crystal & space group & system & method & remark & result \\
\hline
monoclinic Y$_{2}$Ge$_{2}$O$_{7}$ & P2$_{1}$/m & - & r2SCAN & - & modulus of rigidity 53 GPa; E-modulus 135 GPa \\
tetragonal SrCoIrAs$_{2}$ & I$\bar{4}$m2 & - & r2SCAN & - & plasma frequency 3.32 eV; RMS Fermi velocity 4.31 ×10⁵ m/s; ρ·λ 21.3 ×10⁻¹⁶ Ω m²; ħω_p,min 2.64 eV; maximum plasma frequency 3.62 eV; ρ$_{0λ}$ along the best axis 18.5 ×10⁻¹⁶ Ω m² \\
triclinic CaMgP$_{2}$O$_{7}$ & P$\bar{1}$ & holes in the valence band & r2SCAN+SOC & The holes are so heavy that they may hop rather than move in bands, which the calculation assumes & Seebeck coefficient at 600 K and a carrier concentration of 1e+18 cm⁻³ 776 μV/K; Seebeck coefficient at 600 K and a carrier concentration of 1e+19 cm⁻³ 578 μV/K; Seebeck coefficient at 600 K and a carrier concentration of 1e+20 cm⁻³ 379 μV/K; Seebeck coefficient at 600 K and a carrier concentration of 1e+21 cm⁻³ 173 μV/K \\
orthorhombic Sc$_{2}$Zn$_{3}$Ga & Fmmm & - & r2SCAN & - & 3d-projected local density of states at the Fermi level per eV per scandium atom 1.04; 3d-projected local density of states at the Fermi level per eV per zinc atom 0.016; 4s-projected local density of states at the Fermi level per eV per gallium atom 0.007; 4p-projected local density of states at the Fermi level per eV per gallium atom 0.33 \\
CaYIr4Ge4 & P4/mmm & - & r2SCAN & - & wavelength of the dip in R(λ) 440 nm; reflectance at the dip 37 % \\
orthorhombic MoRuCo & Amm2 & +1% (001) biaxial strain & LAK & - & N(E) within ~0.2 eV of E$_{F}$ 0.903 states/eV per atom \\
tetragonal MgInSn$_{6}$ & P4/mmm & - & r2SCAN & - & ΔH$_{f}$ 0.1 eV per atom \\
hexagonal CaInSn & P6$_{3}$/mmc & - & r2SCAN & - & unscreened Drude plasma frequency ħω_p 1.57 eV; lowest bulk plasmon energy 12.10 eV; total solar absorptance of an opaque surface 46 %; visible transmittance T$_{vis}$ at a film thickness of 10 nm 14 %; bandwidth of hyperbolic dispersion 0.00 eV; mean imaginary part of the interband dielectric function from 800 to 2500 nm 12 \\
monoclinic Ca$_{3}$Fe$_{3}$(AsO$_{4}$)$_{4}$ & P2$_{1}$/c & - & r2SCAN+U shifted to the HSE06 gap & - & n(589 nm) at 13° from the a axis 1.79; b-axis refractive index at 589 nm 1.80; index of refraction at 589 nm for light polarized 13° from the c-axis 1.81 \\
trigonal ordered Ga$_{0.25}$Al$_{0.75}$As & P3m1 & - & PET-OMAD-S (machine-learned potential) & without LO-TO splitting & highest optical phonon frequency at Γ 368 cm⁻¹ \\
IrNi4 & - & (100) film, about 8 Å thick ({310} on the underlying cubic axes), with Fe for the outermost Ni & vdW-DF-cx & - & net spin moment 0.9 μB per atom \\
Y3Au2Al4 & C2/m & - & r2SCAN & - & resistivity–mean free path product along the worst axis 38.7 ×10⁻¹⁶ Ω m² \\
AuInTe2 & I-42m & - & HSE06+SOC & - & undoped conductivity σ along lattice vector a divided by scattering time τ at 900 K 0.00020 ×10¹⁸ per Ω m s; c-axis electrical conductivity per relaxation time σ/τ of the undoped material at 900 K 0.00016 ×10¹⁸ per Ω m s \\
monoclinic SrPt$_{2}$As$_{2}$ & P2$_{1}$/c & temperature: 300 & Boltzmann equation in r2SCAN & - & average lattice thermal conductivity at room temperature from the Boltzmann transport equation with r2SCAN 6.63 W/(m K); r2SCAN BTE phonon thermal conductivity κ$_{ph}$ in the direction of poorest heat conduction at room temperature 5.42 W/(m K); κ$_{ph}$ anisotropy ratio (max/min, 300 K, r2SCAN-BTE) 1.42; r2SCAN Boltzmann-equation mean phonon linewidth relative to frequency at room temperature 0.83 %; coherence fraction κ$_{C}$/(κ$_{P}$ + κ$_{C}$) at room temperature from r2SCAN BTE calculations 1.18 % \\
monoclinic ordered ScMnSi$_{0.75}$Ge$_{0.25}$ & Pm & - & PBEsol & - & computed band gap E$_{g}$ 0.0 eV \\
rhombohedral Mo$_{3}$AsP$_{2}$ & R32 & - & AM05 & doubtful: it includes the strain energy of another functional's geometry & ΔH$_{f}$ -0.5 eV per atom \\
Cs3Ba2US6 & C2/m & - & r2SCAN+rVV10 & - & electron density-of-states effective mass 5.8 m₀; effective density of states in the conduction band at room temperature 3.5e+20 per cm³; ΔE to next CB (same spin) 0.00 eV; ΔE from CBM to opposite-spin CBM 0.46 eV; density-of-states mass m$_{d}$* for holes 19 m₀; N$_{v}$ at room temperature 2e+21 per cm³ \\
FeNiAs6 & Pn-3 & - & r2SCAN & - & net spin moment 0.0 μB per atom \\
monoclinic Rb$_{2}$PaSb$_{2}$S$_{6}$ & C2/m & - & r2SCAN+rVV10 & - & V/N 30 Å^3/atom \\
Mn2Ru2Al & I4/mmm & - & r2SCAN & - & bulk modulus B$_{0}$ 160 GPa \\
tetragonal Li$_{8}$N$_{2}$Te & I4$_{1}$md & - & HSE06 & - & computed minimum direct band gap 3.49 eV; computed E$_{g}$ (with SOC) 3.32 eV; computed direct gap E$_{g}$,dir with spin-orbit coupling included 3.42 eV \\
triclinic PbV$_{2}$(P$_{2}$O$_{7}$)$_{2}$ & P$\bar{1}$ & - & r2SCAN+U & - & N$_{v}$ at room temperature 2.3e+20 per cm³; VB1–VB2 splitting in the spin channel of the VBM 0.12 eV; E$_{VBM}$ − E$_{VBM}$(opposite spin) 1.87 eV \\
monoclinic K$_{2}$UB$_{2}$O$_{7}$ & C2/c & - & r2SCAN & - & V$_{zz}$ at the K nucleus 1.44 ×10²¹ V/m²; asymmetry parameter η of the K EFG tensor 0.51; magnitude of the K quadrupole coupling constant 2.11 MHz; highest K NQR frequency 1.10 MHz; V$_{zz}$ at the U nucleus 82.4 ×10²¹ V/m²; asymmetry parameter η of the U EFG tensor 0.15 \\
rhombohedral Sb$_{2}$Te$_{2}$Se & R3m & - & r2SCAN+SOC & The undoped crystal's own electrons and holes change the coefficient by 10 μV/K or more up to 10¹⁸ per cm³ at 300 K, up to 10¹⁹ at 600 K and up to 10²⁰ at 900 K, and the second set's often at heavier doping and lower temperature too. Those values hang on the gap, and on giving electrons and holes the same relaxation time. r2SCAN usually makes a gap too narrow. HSE06 gives these bands a gap of 0.28 eV & intrinsic conductivity normalised by the relaxation time τ at 600 K 0.68 ×10¹⁸ per Ω m s; intrinsic conductivity normalised by the relaxation time τ at 900 K 2.7 ×10¹⁸ per Ω m s \\